Simulation summary

crystal  space group  method  minimum vertical separation between the two lowest conduction bands near the CBM (HSE06, up to 5 eV) [eV]
Sn$_2$Ge$_2$O$_7$  P$\bar{1}$, no. 2  HSE06 hybrid DFT  0.27
ordered ZnSe$_{0.25}$S$_{0.75}$  R3m, no. 160  HSE06 hybrid DFT  1.07